Computed values

We ran r2SCAN on tetragonal Zr2YSbO4 (P4/mmm) and found that its net magnetic moment is 0.00 μB/formula unit. When orthorhombic Mn2Nb3Ta (Fmm2) is calculated with PBEsol+SOC (remark: another spin order may be lower), the net magnetic moment is 1.59 μB/formula unit.